We ran DFT (r2SCAN) on ZnGaON (Pmc2₁, No. 26) and found that its one-dimensional rms displacement of Zn atoms at 0 K is 0.041 angstrom, its one-dimensional rms displacement of Ga atoms at 0 K is 0.037 angstrom, its one-dimensional rms displacement of O atoms at 0 K is 0.052 angstrom and its one-dimensional rms displacement of N atoms at 0 K is 0.050 angstrom.